We ran PET-MAD-S 1.6 (machine-learned potential) on TaSnSe₂ (space group P6̄m2, #187) and found that its volume of the unit cell is 95.24 Å³ and its number of formula units Z is 1. When Pb5S2I6 (space group C2/m) is calculated with GGA-PBE, the volume of the unit cell (26 atoms) is 1016 Å³. When FeGa₂ (space group Fddd, #70) is calculated with GGA-PBEsol, the volume of the unit cell is 311.0 Å³ and the number of atoms in the cell is 24. When PbH₂CdO₂Cl₂ (space group P3m1, #156) is calculated with r²SCAN, the volume of the unit cell (Z = 1) is 133.2 Å³ and the volume per atom is 16.65 Å³. When Zr₅Al₃S (space group P6₃/mcm, #193) is calculated with r²SCAN, the volume of the unit cell is 356.8 Å³ and the number of atoms in the cell is 18. When AuHg₃SO (space group Pmm2, #25) is calculated with DFT-LDA (remark: doubtful: it relaxed to a cell whose proportions differ from the given one's by over 8%), the volume of the unit cell is 225.5 Å³ and the number of atoms in the cell is 12. We ran r²SCAN on Pt₃HgCd₂ (space group Cmcm, #63) and found that its volume of the unit cell (24 atoms) is 412.8 Å³. When HfW₃C₂N₂ (space group R3̄m, #166) is calculated with PET-OMat-S (machine-learned potential), the volume of the unit cell (hexagonal axes) is 260.5 Å³ and the number of atoms in the cell is 24. When niobium dioxide bromide (NbO₂Br) (space group Pnma, #62) is calculated with r²SCAN+rVV10, the volume of the unit cell is 276.8 Å³ and the number of formula units Z is 4. We ran r²SCAN+rVV10 on Ba2BeSb2 (space group Ibam) and found that its volume of the unit cell (20 atoms) is 674.8 Å³. When Au₆LiAg (space group Cmmm, #65) is calculated with HSE, the volume of the unit cell (16 atoms) is 273.6 Å³. When InSbSe (space group P-3m1) is calculated with r²SCAN+rVV10, the volume of the unit cell (Z = 2) is 189.7 Å³. When Mg₂NbPd₃ (space group P4/mmm, #123) is calculated with HSE, the volume of the unit cell is 94.39 Å³ and the number of atoms in the cell is 6. We ran GGA-PBEsol on Cu₂GaS₃ (space group Cm, #8) and found that its volume of the unit cell (12 atoms) is 213.7 Å³ and its volume per atom is 17.81 Å³. When Lu2IrNi3 (space group R-3m) is calculated with GGA-PBEsol, the volume of the unit cell (hexagonal axes, Z = 3) is 267.0 Å³ and the volume per atom is 14.83 Å³. We ran GGA-PBEsol on In3AsSb2 (space group Cm) and found that its volume of the unit cell (12 atoms) is 302.9 Å³. We ran DFT-LDA on CdHg₃TeSSe₂ (space group Amm2, #38) and found that its volume of the unit cell (16 atoms) is 456.0 Å³. We ran optB88-vdW on CaRuAl₂ (space group P4/mmm, #123) and found that its volume of the unit cell (4 atoms) is 72.90 Å³. We ran MACE-MPA-0 (machine-learned potential) on BaSn₃O₄ (space group P6̄2c, #190) and found that its volume of the unit cell is 321.2 Å³ and its number of atoms in the cell is 16. We ran HSE06+D3 on perovskite terbium scandate and found that its volume of the unit cell (Z = 4) is 239.4 Å³ and its volume per atom is 11.97 Å³. We ran r²SCAN+U on Na₂Fe(O₂)(PO₄) (space group P2₁/m, #11) and found that its volume of the unit cell (Z = 2) is 223.0 Å³ and its volume per atom is 11.15 Å³. We ran PET-MAD-S 1.6 (machine-learned potential) on chalcopyrite zinc germanium nitride and found that its volume of the unit cell is 181.0 Å³ and its number of formula units Z is 4. We ran GGA-PBEsol on Cu4MnTe4 (space group I-42m) and found that its volume of the unit cell (Z = 2) is 402.3 Å³. We ran r²SCAN+rVV10 on Fr5AgCl4 (space group I4/mmm) and found that its volume of the unit cell (20 atoms) is 909.4 Å³ and its volume per atom is 45.47 Å³.